formula	space group	case	theory	remark	result
PdLaSb₂	P4/nmm, tetragonal	-	PBEsol + spin-orbit coupling	-	a-axis resistivity at 300 K 82 μΩ cm; ρc(300 K) 260 μΩ cm
NaLi₃N₄H₈	I4̄, tetragonal	hole carriers	r2SCAN + spin-orbit coupling	The holes are so heavy that they may hop rather than move in bands, which the calculation assumes	thermoelectric power at 600 K and a carrier density of 1e+18 cm⁻³ 866 μV/K; thermoelectric power at 600 K and a carrier density of 1e+19 cm⁻³ 667 μV/K; thermoelectric power at 600 K and a carrier density of 1e+20 cm⁻³ 469 μV/K; thermoelectric power at 600 K and a carrier density of 1e+21 cm⁻³ 269 μV/K
AlInAs₂	Pna2₁, orthorhombic	-	HSE	-	calculated minimum vertical gap between the valence and conduction bands 1.60 eV; calculated Eg (with SOC) 1.49 eV
Rb2Ca2SbBi	P4mm	-3% uniaxial strain along [100]	r²SCAN	-	lowest zone-centre optic mode frequency (negative when imaginary) 46.67 cm^-1; direction-averaged optical dielectric constant 5.716; orientationally averaged refractive index in the long-wavelength limit 2.391
GaAu₂Mg	P6₃/mmc, hexagonal	substitutional Al impurity at the Ga site, site fraction 1/8	GGA-PBEsol	-	average DOS within approximately ±0.4 eV of the Fermi level 0.214 states/eV per atom
Am₃UO₇	Cmcm, orthorhombic	-	r2SCAN+U	-	magnetic moment on the uranium atom 0.96 Bohr magnetons
Ni₃Ru₃GeSi₅	P4mm, tetragonal	-	GGA-PBEsol	-	B0 207 GPa
Sn₂Au₂InCu	R3m, rhombohedral	lattice fixed to that of AgInAu₂Sn₂	r²SCAN	-	average DOS within approximately ±0.2 eV of the Fermi level 0.324 states/eV per atom; Drude ħω_p (rms average over x, y and z) 6.188 eV; ωp (basal plane) 6.277 eV; ħω_p,c 6.006 eV; ρ0λ averaged over transport directions 13.39 10⁻¹⁶ Ω m²; product of resistivity and electron mean free path in the ab plane 13.08 10⁻¹⁶ Ω m²
GaAg₉Se₆	P2₁3, cubic	-	r2SCAN shifted to the HSE06 gap	-	α at 589 nm (direct transitions only) 9.0 per μm; theoretical maximum power conversion efficiency of a 0.5 μm thick solar cell from direct absorption 20.9 %
PtSi/4H-SiC(0001) stack	-	-	r2SCAN with HSE06 band edges	this method failed its lab check	n-type SBH 1.73 eV; p-type SBH 1.40 eV
TiLa₃N₄	Pmn2₁, orthorhombic	-	r²SCAN	-	Vzz at the Ti nucleus 3.54 ×10²¹ V/m²; electric field gradient asymmetry η at the titanium nucleus 0.21; absolute value of eQV_zz/h at the titanium nucleus 21.2 MHz; highest pure quadrupole resonance frequency of titanium 4.51 MHz
Ni₄Pt₄Fe	I4/mmm, tetragonal	-	r²SCAN	-	C13 182.5 GPa; C33 332.7 GPa; C44 132.6 GPa; maximum local spin moment 3.363 Bohr magnetons; νH 0.308; polycrystalline P-wave velocity 4.925 km s⁻¹
Co₂FeB	Pnma, orthorhombic	(010)-plane biaxial strain: +2.4%	GGA-PBEsol	-	calculated band gap 0.00 eV
MgCuBiS₃	P2₁/m, monoclinic	-	r2SCAN shifted to the HSE06 gap	-	refractive index n for 589 nm light polarised nearly normal to the b–c plane 3.24; index of refraction along b at a wavelength of 589 nm 3.49; n at 589 nm along the indicatrix axis 5° from the crystallographic c axis 4.18
AgPdSrSi₂	I4̄m2, tetragonal	-	r²SCAN	-	σ_abs/V for a small spherical nanoparticle in water at λ = 400–700 nm 28 μm²/μm³; σ_abs/V for a small spherical nanoparticle in water at λ = 700–1350 nm 7.6 μm²/μm³
In₂HgCu₂S₅	Cm, monoclinic	hole carriers	r2SCAN + spin-orbit coupling	The undoped crystal's own electrons and holes change the coefficient by 10 μV/K or more up to 10¹⁹ per cm³ at 300 K, up to 10²⁰ at 600 K and up to 10²⁰ at 900 K, and the second set's often at heavier doping and lower temperature too. Those values, of which some even have their sign reversed, hang on the gap, and on giving electrons and holes the same relaxation time. r2SCAN can close a real gap	thermoelectric power at 600 K and a carrier density of 1e+18 cm⁻³ -50 μV/K; thermoelectric power at 600 K and a carrier density of 1e+20 cm⁻³ 157 μV/K; thermoelectric power at 600 K and a carrier density of 1e+21 cm⁻³ 87 μV/K
HfZrO4	Pc	C on O's site next to Ga on Hf's site, an ordered alloy	HSE	the host may rearrange around C_O–Ga_Hf(+5); C_O–Ga_Hf(+5) may not be converged	total magnetic moment in charge state +5 0 Bohr magnetons
PtZnMgO₄	Imma, orthorhombic	-	r²SCAN	without LO-TO splitting	highest optical phonon frequency at Γ 649 cm^-1
SnPb₃Te₄	P4/mmm, tetragonal	-	HSE06 + spin-orbit coupling	-	undoped a-axis Seebeck coefficient at 300 K -54 μV/K; undoped a-axis Seebeck coefficient at 600 K -39 μV/K; undoped a-axis Seebeck coefficient at 900 K -22 μV/K; undoped c-axis Seebeck coefficient at 300 K -11 μV/K; undoped c-axis Seebeck coefficient at 600 K -18 μV/K; undoped c-axis Seebeck coefficient at 900 K -18 μV/K
Pt₂Co₇Y₃	R3̄m, rhombohedral	-	GGA-PBEsol	-	magnetic moment 0.70 μ_B/atom
K₂SiSeS₂	C2/m, monoclinic	-	r2SCAN+rVV10	-	n-type DOS effective mass 0.97 m_e; conduction band effective density of states Nc at 300 K 2.4e+19 per cm³; energy difference between the first and second conduction bands 0.92 eV; effective mass (holes) 1.6 m_e; valence band DOS mass 1.6 m_e; hole effective density of states (Nv) at 300 K 5.1e+19 per cm³
Mo₁₀Ag₆O₃₃	P1̄, triclinic	substitutional Sr impurity at the Ag site, Wyckoff position 2i (0.16, 0.48, 0.21)	r2SCAN with HSE06 band edges	further charges may be stable	zero-phonon line for hole capture in charge state 0 2.42 eV; dFC (hole capture, initial charge state 0) 0.55 eV; average phonon energy for hole capture in charge state 0 81 meV; classical barrier ΔEb for non-radiative hole capture in the 0 charge state 1.56 eV; emission maximum assuming radiative hole capture by a center of charge 0 1.86 eV; PL band width W(300 K) for hole capture by the 0 state 0.52 eV
La₂RbCl₆	C2/c, monoclinic	-	r2SCAN+rVV10	-	Bader volume averaged over Rb sites 28.3 Å³; Bader volume averaged over La sites 21.4 Å³; Bader volume averaged over Cl sites 30.4 Å³
C₂H₁₂N₂O₁₆S₃U₂	P1, triclinic	-	HSE	-	calculated minimum vertical gap between the valence and conduction bands 4.27 eV; calculated Eg (with SOC) 4.03 eV; calculated direct band gap with SOC 4.03 eV